Simulation summary

## KLiPuBr5 (C2/c)
r2SCAN+U results
energy above the convex hull: 32 meV/atom
crystal density: 4.02 g/cm^3

## Cs2NaAsF6 (Fm-3m, no. 225)
DFT-r2SCAN results
F 2p electron count per atom (filled states): 5.7
centre of gravity of the occupied F 2p states with respect to the top of the valence band: -3.27 eV

## FeTa4S8 (P63/mmc)
DFT-r2SCAN results
E_form: -1.18 eV/atom

## 2H-Ag
DFT-r2SCAN results
energy of the highest-frequency phonon mode: 20 meV